{"formula": "MgGa2Se4", "sg": "R-3m", "xc": "r²SCAN+rVV10", "E(VB) − E(VB−1) [eV]": 0.00}
{"formula": "Cs3Sb2(NO3)3F6", "sg": "C2/c", "xc": "r²SCAN", "E(VB) − E(VB−1) [eV]": 0.03}
{"formula": "CaZnAsI", "sg": "R-3m", "xc": "r²SCAN+rVV10", "E(VB) − E(VB−1) [eV]": 0.00}
{"formula": "C2H9GaN2", "sg": "Cc, monoclinic", "xc": "r²SCAN+rVV10", "E(VB) − E(VB−1) [eV]": 0.48}